DFT results

crystal & symmetry & theory & energy offset ΔE to the next same-spin valence band [eV] \\
\hline
triclinic AgBr$_{6}$Fe$_{2}$I$_{2}$ & P$\bar{1}$ & r2SCAN+U+rVV10 & 0.01 \\
LiMnScCl6 & P-31c & r2SCAN+U & 0.00 \\